Within DFT-r2SCAN, Bi2 Ni1 Sc4 (space group I4/mcm) is found to have a hull distance of 18 meV atom⁻¹, a cohesive energy of the solid of 4.26 eV per atom, a N(E<sub>F</sub>) of 0.18 per eV per atom, a bare Sommerfeld coefficient of 2.94 mJ/(mol K²), a volumetric mass density of 6.60 g cm⁻³ and a spin-orbit-corrected formation energy per atom of -0.620 eV per atom. Ca1 Co1 Ge2 Ru1 (space group I-4m2) was studied in DFT-r2SCAN, where its hull distance equals 11 meV atom⁻¹, its cohesive energy of the solid equals 4.64 eV per atom, its N(E<sub>F</sub>) equals 0.52 per eV per atom, its bare Sommerfeld coefficient equals 6.10 mJ/(mol K²) and its volumetric mass density equals 6.70 g cm⁻³. Rh6 Si4 U1 (space group P-6m2) was studied in DFT-r2SCAN, where its hull distance equals 0.0 meV atom⁻¹, its cohesive energy of the solid equals 6.12 eV per atom, its N(E<sub>F</sub>) equals 0.33 per eV per atom, its bare Sommerfeld coefficient equals 8.5 mJ/(mol K²), its volumetric mass density equals 10.1 g cm⁻³ and its spin-orbit-corrected formation energy per atom equals -0.961 eV per atom. SmPd2Si (space group Pnma) was studied in DFT-r2SCAN, where its hull distance equals 0.0 meV atom⁻¹, its N(E<sub>F</sub>) equals 0.39 per eV per atom, its bare Sommerfeld coefficient equals 3.68 mJ/(mol K²) and its volumetric mass density equals 8.99 g cm⁻³. Within r2SCAN+rVV10, Cr1 Mn2 Te4 (space group Imma) is found to have a hull distance of 53 meV atom⁻¹, a cohesive energy of the solid of 3.40 eV per atom, a N(E<sub>F</sub>) of 0.33 per eV per atom, a bare Sommerfeld coefficient of 5.53 mJ/(mol K²), a volumetric mass density of 6.24 g cm⁻³ and a spin-orbit-corrected formation energy per atom of -0.439 eV per atom. Al1 Ga2 Ge2 Pt1 Sc3 (space group Amm2) was studied in DFT-r2SCAN, where its hull distance equals 10 meV atom⁻¹, its cohesive energy of the solid equals 4.75 eV per atom, its N(E<sub>F</sub>) equals 0.44 per eV per atom, its bare Sommerfeld coefficient equals 9.36 mJ/(mol K²), its volumetric mass density equals 6.79 g cm⁻³ and its spin-orbit-corrected formation energy per atom equals -0.878 eV per atom. Within DFT-r2SCAN, Na2MgPb (space group P63/mmc) is found to have a hull distance of 0.0 meV atom⁻¹, a cohesive energy of the solid of 1.92 eV per atom, a N(E<sub>F</sub>) of 0.016 per eV per atom, a bare Sommerfeld coefficient of 0.16 mJ/(mol K²), a volumetric mass density of 4.05 g cm⁻³ and a spin-orbit-corrected formation energy per atom of -0.265 eV per atom. Within DFT-r2SCAN, Mo1 Pd2 Si3 (space group Pmc2<sub>1</sub>) is found to have a hull distance of 76 meV atom⁻¹, a cohesive energy of the solid of 5.14 eV per atom, a N(E<sub>F</sub>) of 0.27 per eV per atom, a bare Sommerfeld coefficient of 3.84 mJ/(mol K²) and a volumetric mass density of 7.47 g cm⁻³.